Task: estimate the r2SCAN result for the (01-12) facet of Y2Zn2Te in R-3m, rhombohedral.
Answer: E_surf 0.98 J/m2

Task: estimate the r2SCAN result for Sr3Au3Sn2 in Cmcm, orthorhombic.
Answer: Sn-site V_zz 7.21 ×10²¹ V/m² and EFG asymmetry parameter η at the Sn site 0.73

Q: What does r²SCAN+U give for AlCrF6 in R-3, rhombohedral?
A: The DOS effective mass m_d* of the conduction band is 6.0 m_0, the effective density of states in the conduction band at room temperature is 3.7e+20 per cm³, the energy separation to the next conduction band of the same spin is 0.17 eV, the opposite-spin CB edge relative to the overall CB minimum is 1.04 eV, the valence-band hole effective mass is 6.2 m_0 and the density of states effective mass of holes is 7.6 m_0.

Q: What does r²SCAN+rVV10 give for the (001) surface of Si2Te2SeS in C2?
A: The valence band maximum below the vacuum level is 5.18 eV.

Task: estimate the r²SCAN+U+rVV10 result for KMn3O6 in Cmcm, orthorhombic.
Answer: maximum magnetic moment on an individual atom 3.36 μB, volume magnetization μ_0M 0.00 T and E(lowest non-FM order) − E(FM) -10 meV per magnetic atom

Q: What does r2SCAN give for ordered Ga0.6Al0.4As0.2Sb0.8 in R3m, rhombohedral (ε = -2.4% along [0001], all other strain components zero)?
A: The E_strain is 6.007 meV per atom and the uniaxial stress σ (positive in tension) is -2.916 GPa.

Task: estimate the r2SCAN result for NaAuS3 in C2/c, monoclinic.
Answer: softest optical mode frequency at q = 0 (negative if unstable) -26.15 cm^-1

Task: estimate the r2SCAN result for Na2GeTeO6 in P-31c, trigonal.
Answer: energy separation ΔE to the next valence band 0.00 eV

Q: What does r²SCAN+rVV10 give for SrMgAsI in R-3m, rhombohedral?
A: The NN Mg–As separation is 2.70 Å, the NN Sr–As separation is 3.22 Å and the NN Sr–I separation is 3.23 Å.

Task: estimate the r²SCAN+rVV10 shifted to the HSE06 gap result for CsAgMnSe2 in I-4m2, tetragonal.
Answer: n(0) 2.38, high-frequency relative permittivity 5.67, optical constant n at 589 nm 2.58, optical birefringence (λ → ∞) 0.100, birefringence (λ = 589 nm) 0.148 and lowest photon energy with direct absorption coefficient α_dir ≥ 1 μm⁻¹ 2.54 eV

Q: What does HSE06 give for Ce(HCO2)3 in R3m?
A: The calculated E_g^dir is 4.40 eV.

Task: estimate the PBEsol+DMFT at 600 K with a fixed double counting, paramagnetic result for RbV5Se8 in C2/m, monoclinic.
Answer: E_g (DMFT, paramagnetic) 0.0 eV, DMFT mass enhancement 1/Z 4.06, Sommerfeld constant per formula unit calculated within DMFT 249.3 mJ/(mol K²), DMFT instantaneous local magnetic moment 2.404 μB and long-time local moment from DMFT 1.82 μB